Calculations on MnInBr₂Cl (P2₁/m, monoclinic) with r2SCAN+U+rVV10 shifted to the HSE06 gap yield a static refractive index n(0) of 2.06, an electronic part of the relative permittivity (εel) of 4.25, a refractive index at 589 nm of 2.15, a long-wavelength refractive-index anisotropy of 0.057, a birefringence at a wavelength of 589 nm of 0.079 and a constringence of 16.
With r2SCAN shifted to the HSE06 gap+SOC, we obtain for Bi₂ScAlO₆ (P2₁/c, monoclinic) a static refractive index n(0) of 2.50, an electronic part of the relative permittivity (εel) of 6.26, a refractive index at 589 nm of 2.65, a long-wavelength refractive-index anisotropy of 0.057, a birefringence at a wavelength of 589 nm of 0.068 and a constringence of 13.